r²SCAN predicts that C40 NbSi2 has a superconducting gap of 0.034 meV, a London penetration depth of 66 nm, a coherence length of 2100 nm, a Sommerfeld coefficient with phonon enhancement of 3.1 mJ/(K² mol of formula units), a states of both spins at Fermi level of 0.33 per eV per atom and a plasma energy of 3.5 eV. Experiment gives it a Sommerfeld coefficient of 3.45 mJ/(mol K²) (low-temperature specific heat) and a plasma energy of 2.3 eV (optical).

r²SCAN gives Co5Zn4 (I4/mmm) an energy above hull of 98 meV/atom, a cohesive energy of 3.23 eV/atom, a states at Fermi level of 0.58 per eV per atom, an unenhanced Sommerfeld coefficient of 12.24 mJ/(mol K²) and a density of 8.53 g/cm³.

r²SCAN predicts that La2Zn3 (Cmcm) has an energy above hull of 34 meV/atom, a cohesive energy of 2.79 eV/atom, a states at Fermi level of 0.92 per eV per atom, an unenhanced Sommerfeld coefficient of 10.85 mJ/(mol K²) and a density of 6.46 g/cm³.

r²SCAN+rVV10 predicts that amorphous Nb19.9Bi12.2O67.9 (remark: a learned potential made the glass) has a vibrational entropy at 300 K of 2.74 k_B per atom and a zero-point energy of 64.2 meV/atom.

r²SCAN predicts that LaCo4Si (Cmmm) has an energy above hull of 144 meV/atom, a cohesive energy of 4.76 eV/atom, a states at Fermi level of 0.59 per eV per atom, an unenhanced Sommerfeld coefficient of 8.28 mJ/(mol K²) and a density of 7.56 g/cm³.

r²SCAN+rVV10 gives amorphous silver-germanium-sulfur (10 at.% Ag, 17 at.% Ge and 73 at.% S) (remark: a learned potential made the glass) a vibrational entropy at 300 K of 3.96 k_B per atom and a zero-point energy of 40.2 meV/atom.

r²SCAN, harmonic, at constant volume gives Y3HfN4 (Cmmm) a harmonic heat capacity at 298 K by r2SCAN of 162.4 J/(mol K).

r²SCAN gives Li5Ca7Sn11 (Cmcm) an energy above hull of 37 meV/atom, a cohesive energy of 3.10 eV/atom, a states at Fermi level of 0.29 per eV per atom, an unenhanced Sommerfeld coefficient of 15.9 mJ/(mol K²), a density of 4.27 g/cm³ and a formation energy with spin-orbit coupling of -0.571 eV/atom.

r²SCAN gives FeRh4 (C2/m) an energy above hull of 42 meV/atom, a cohesive energy of 5.34 eV/atom, a states at Fermi level of 1.01 per eV per atom, an unenhanced Sommerfeld coefficient of 11.85 mJ/(mol K²) and a density of 11.48 g/cm³.

r²SCAN gives solid Pd2Zn a volume change on forming from the elements of -2.96 %, a heat of formation of -141.6 kJ/mol, an energy above competing phases of -25.2 kJ/mol, a Young's modulus of 145 GPa, a bulk modulus of 165 GPa and a shear modulus of 54 GPa.

r²SCAN gives Cr2MnAl (P4mm) an energy above hull of 72 meV/atom, a cohesive energy of 3.54 eV/atom, a states at Fermi level of 0.58 per eV per atom, an unenhanced Sommerfeld coefficient of 5.52 mJ/(mol K²) and a density of 5.78 g/cm³.

PBEsol+DMFT gives γ′-Ni3Al (Pm-3m) (+3.6% biaxial strain in the (110) plane, other dimensions held) an electronic heat capacity coefficient γ of 24.296 mJ/(mol K²). Measurements on unstrained Ni3Al (Pm-3m) find a Sommerfeld coefficient of 35.732 mJ/(mol K²).

r²SCAN predicts that SmCo9Si2 (I4_1/amd) has an energy above hull of 96 meV/atom, a states at Fermi level of 0.70 per eV per atom, an unenhanced Sommerfeld coefficient of 19.8 mJ/(mol K²), a density of 8.25 g/cm³ and a net moment without 4f moments of 12.79 μB per formula unit.

r²SCAN gives LaCoP (P6_3/mmc) an energy above hull of 195 meV/atom, a cohesive energy of 5.03 eV/atom, a states at Fermi level of 0.66 per eV per atom, an unenhanced Sommerfeld coefficient of 4.65 mJ/(mol K²) and a density of 6.63 g/cm³.

PBEsol+DMFT predicts that the (110) surface of ZrNi2Sn (Fm-3m) (4.4 Å film) has an electronic heat capacity coefficient γ of 8.460 mJ/(mol K²).

r²SCAN+rVV10 gives Sr4GeTe5 (I4) a vibrational entropy (50 K) of 89 J/(mol K), a vibrational entropy (100 K) of 213 J/(mol K), a vibrational entropy (200 K) of 371 J/(mol K), a vibrational entropy (298 K) of 467 J/(mol K), a vibrational entropy (600 K) of 640 J/(mol K) and a vibrational entropy (1000 K) of 767 J/(mol K).

r²SCAN predicts that Ca2CuAuP2 (P-6m2) has an energy above hull of 28 meV/atom, a cohesive energy of 4.02 eV/atom, a states at Fermi level of 0.10 per eV per atom, an unenhanced Sommerfeld coefficient of 1.38 mJ/(mol K²), a density of 5.66 g/cm³ and a formation energy with spin-orbit coupling of -0.988 eV/atom.

PBEsol+DMFT predicts that CaCoPt2Ga4 (R-3m) has an electronic heat capacity coefficient γ of 18.872 mJ/(mol K²).

PBEsol+DMFT at 600 K with a fixed double counting gives Ni2Pt3 (Immm) (double counting: fixed, bands: pbesol, kelvin: 600) a magnetic ions' share of the states at the poorer edge of the gap by DMFT, taken as 0 if there is no gap or a wide band sets it of 0.00 % and an electronic heat capacity coefficient by DMFT of 37.5 mJ/(mol K²).

r²SCAN gives filled skutterudite SrRu4P12 an energy above hull of 15 meV/atom, a cohesive energy of 4.66 eV/atom, a states at Fermi level of 0.21 per eV per atom, an unenhanced Sommerfeld coefficient of 8.3 mJ/(mol K²) and a density of 5.42 g/cm³.

r²SCAN predicts that Ca5Zn2In (I4/mcm) has an energy above hull of 0.0 meV/atom, a cohesive energy of 2.29 eV/atom, a states at Fermi level of 0.68 per eV per atom, an unenhanced Sommerfeld coefficient of 12.88 mJ/(mol K²) and a density of 3.05 g/cm³.

PBEsol+DMFT gives Co2Si (Fm-3m) an electronic heat capacity coefficient γ of 17.223 mJ/(mol K²).

PBEsol+DMFT gives W4IrRhAl6 (P-3m1) an electronic heat capacity coefficient γ of 15.40 mJ/(mol K²).

r²SCAN predicts that EuGa2 (Imma) has an energy above hull of 7 meV/atom, a cohesive energy of 3.25 eV/atom, a states at Fermi level of 0.49 per eV per atom, an unenhanced Sommerfeld coefficient of 3.51 mJ/(mol K²) and a density of 7.37 g/cm³.

r²SCAN gives SrIrZnSn (R3m) an energy above hull of 78 meV/atom, a cohesive energy of 3.87 eV/atom, a states at Fermi level of 0.25 per eV per atom, an unenhanced Sommerfeld coefficient of 2.36 mJ/(mol K²), a density of 7.98 g/cm³ and a formation energy with spin-orbit coupling of -0.449 eV/atom.

PBEsol+DMFT predicts that RbNiSe2 (C2/c) has an electronic heat capacity coefficient γ of 6.616 mJ/(mol K²).

PET-OMAD-S (machine-learned potential) gives Sr2AuP (Fm-3m) a lowest optical phonon at the zone centre (negative if imaginary) of 75.11 cm⁻¹, a mean linear thermal expansion coefficient at 300 K of 18.07 10⁻⁶/K, a mean Grüneisen parameter at 300 K of 1.685, a heat capacity at constant pressure at 300 K of 99.76 J/(mol K) and an entropy at 298.15 K of 178.12 J/(mol K).

r²SCAN gives Sc8Ni2Rh (C2/m) an energy above hull of 0.0 meV/atom, a cohesive energy of 4.66 eV/atom, a states at Fermi level of 0.82 per eV per atom, an unenhanced Sommerfeld coefficient of 21.3 mJ/(mol K²) and a density of 4.44 g/cm³.

PBEsol+DMFT predicts that HfCrAs (P-62m) has an electronic heat capacity coefficient γ of 7.065 mJ/(mol K²).

r²SCAN+rVV10 predicts that amorphous germanium-antimony-selenium-sulfur (7 at.% Ge, 33 at.% Sb, 10 at.% Se and 50 at.% S) (remark: a learned potential made the glass) has a vibrational entropy at 300 K of 4.51 k_B per atom and a zero-point energy of 32.0 meV/atom.

r²SCAN gives HfZr2TiO8 (Cmm2) a lowest optical phonon at the zone centre (negative if imaginary) of 92.07 cm⁻¹, a mean linear thermal expansion coefficient at 300 K of 4.063 10⁻⁶/K, a mean Grüneisen parameter at 300 K of 1.022, a heat capacity at constant pressure at 300 K of 230.2 J/(mol K) and an entropy at 298.15 K of 221.4 J/(mol K).

r²SCAN gives solid FeSn a volume change on forming from the elements of -6.70 %, a heat of formation of 1.186 kJ/mol and an energy above competing phases of 1.18 kJ/mol.